Calculated properties

formula & space group & functional & nearest neighbours (Ru–Sb) [Å] & nearest neighbours (Y–Sb) [Å] \\
\hline
tetragonal YRu2Sb2 & I4/mmm, tetragonal & r2SCAN meta-GGA & 2.55 & 3.41 \\